MgHfN2 (space group I41/amd), holes
functional: HSE06 + SOC
Seebeck coefficient at 300 K (doping 1e+18 per cm³): 473 μV/K
Seebeck coefficient at 300 K (doping 1e+19 per cm³): 279 μV/K
Seebeck coefficient at 300 K (doping 1e+20 per cm³): 113 μV/K
Seebeck coefficient at 300 K (doping 1e+21 per cm³): 44 μV/K

PtMgO2 (space group Cmmm)
functional: r2SCAN
interband ε2 (0.5 eV): 4.1
interband ε2 (0.75 eV): 7.9
interband ε2 (1 eV): 12
interband ε2 (1.25 eV): 8.9
interband ε2 (1.5 eV): 5.0
interband ε2 (2 eV): 4.0

Au3MoTe4 (space group P-43m)
functional: MACE-MPA-0 (machine-learned potential)
bulk modulus: 21 GPa

RhO(PO4) (space group C2/c)
functional: r2SCAN
magnetic moment: 0.19 μB/atom

Cu2MnAs2O8 (space group P-1)
functional: r²SCAN+U
gap slope with pressure: -29.1 meV/GPa
calculated gap slope with log volume: 2.75 eV
calculated least direct gap slope with log volume: 2.47 eV
log moment slope with log volume: 0.11
hydrostatic bulk modulus: 94.5 GPa

Rh3HoB2 (space group P6/mmm)
functional: r2SCAN
electrons per atom (filled shells, Ho 5d): 2.0
band centre from the Fermi level (filled shells, Ho 5d): -2.99 eV
electrons per atom (filled shells, Rh 4d): 8.2
band centre from the Fermi level (filled shells, Rh 4d): -3.35 eV
electrons per atom (filled shells, B 2p): 2.4
band centre from the Fermi level (filled shells, B 2p): -4.38 eV

Ca2Pd2P (space group Immm)
functional: r2SCAN
calculated band gap: 0.00 eV

Ba7BiS5 (space group Cmcm)
functional: r²SCAN+rVV10
states at the Fermi level: 0.19 per eV per atom

KLiYF5 (KLYF) (space group P2_1/c)
functional: r2SCAN
remark: without LO-TO splitting
highest zone-center phonon: 569 cm-1

NpCuSe2 (space group P2_1/c)
functional: r2SCAN
density: 8.55 g/cm³
energy above competing phases: -5 meV/atom
cohesive energy: 4.62 eV/atom

Sr3MgGeN4 (space group Pnna)
functional: r2SCAN
mean phonon frequency (Sr): 133 cm-1
mean phonon frequency (Mg): 344 cm-1
mean phonon frequency (Ge): 260 cm-1
mean phonon frequency (N): 431 cm-1

GaCa2Si3 (space group Imm2)
functional: r2SCAN
plasma frequency: 4.25 eV
rms Fermi velocity: 6.84 ×10⁵ m/s
resistivity times mean free path: 19.7 ×10⁻¹⁶ Ω m²
lowest plasma frequency: 3.51 eV
highest plasma frequency: 5.06 eV
resistivity times mean free path along best axis: 14.3 ×10⁻¹⁶ Ω m²